DFT results

Formula	Symmetry	lab value	Method	Remark	Result
Cs$_2$NiMoSe$_4$	Fddd, orthorhombic	-	HSE06	-	calculated direct gap E$_g$^dir 1.74 eV; calculated band gap in the presence of spin-orbit coupling 1.36 eV
SF$_6$	C2/m, monoclinic	-	HSE06	-	calculated direct gap E$_g$^dir 9.24 eV; calculated band gap in the presence of spin-orbit coupling 9.20 eV
SrP$_2$O$_6$	P2$_1$/c, monoclinic	SrP2O6 (amorphous): optical gap 6.8 eV (VUV transmission edge)	HSE06	-	calculated direct gap E$_g$^dir 7.54 eV; calculated band gap in the presence of spin-orbit coupling 7.52 eV
ZrFeIrAl	F$\bar{4}$3m, cubic	-	HSE06	-	calculated direct gap E$_g$^dir 1.65 eV; calculated band gap in the presence of spin-orbit coupling 1.52 eV; calculated lowest direct energy gap with spin–orbit effects 1.56 eV
ZrGeTe$_3$	Pnma, orthorhombic	-	HSE06	-	calculated direct gap E$_g$^dir 0.41 eV; calculated band gap in the presence of spin-orbit coupling 0.26 eV; calculated lowest direct energy gap with spin–orbit effects 0.26 eV
PbHfGe$_2$O$_7$	C2, monoclinic	-	HSE06	-	calculated direct gap E$_g$^dir 4.85 eV; calculated band gap in the presence of spin-orbit coupling 4.51 eV; calculated lowest direct energy gap with spin–orbit effects 4.56 eV
SnSeS	P2$_1$/c, monoclinic	-	HSE06	-	calculated direct gap E$_g$^dir 2.25 eV
KAt	Fm$\bar{3}$m, cubic	-	HSE06	-	calculated direct gap E$_g$^dir 3.94 eV; calculated band gap in the presence of spin-orbit coupling 3.00 eV; calculated lowest direct energy gap with spin–orbit effects 3.00 eV
Sb$_2$S$_3$	P2$_1$/m, monoclinic	Sb2S3 (Pnma): smallest direct gap 1.72 eV (single crystal, direct, optical absorption); Sb2S3 (orthorhombic, Pnma): band gap 1.72 eV (298 K, direct)	GW (G0W0@r²SCAN)	-	calculated direct gap E$_g$^dir 1.59 eV; renormalisation factor Z at the valence-band maximum 0.75; QP weight at the CBM 0.78; calculated band gap in the presence of spin-orbit coupling 1.42 eV; calculated lowest direct energy gap with spin–orbit effects 1.50 eV
NaPdUSe$_3$	Cmcm, orthorhombic	-	HSE06	-	calculated direct gap E$_g$^dir 0.86 eV
FeSeS	Pmn2$_1$, orthorhombic	-	HSE06	-	calculated direct gap E$_g$^dir 2.30 eV; calculated band gap in the presence of spin-orbit coupling 1.85 eV
GdAlCO	R$\bar{3}$m, rhombohedral	-	HSE06	-	calculated direct gap E$_g$^dir 0.80 eV
Cs$_3$RhO$_3$	Cmcm, orthorhombic	-	HSE06	-	calculated direct gap E$_g$^dir 2.49 eV; calculated band gap in the presence of spin-orbit coupling 2.40 eV
SrNd2O4	Fd-3m	-	HSE06	4f levels left out	calculated direct gap E$_g$^dir 5.08 eV; calculated band gap in the presence of spin-orbit coupling 5.00 eV
Cs$_2$ZrO$_3$	Cmme, orthorhombic	-	r²SCAN+rVV10	-	calculated direct gap E$_g$^dir 3.58 eV
Er2ZnS4	Pnma	-	HSE06	4f levels left out	calculated direct gap E$_g$^dir 3.35 eV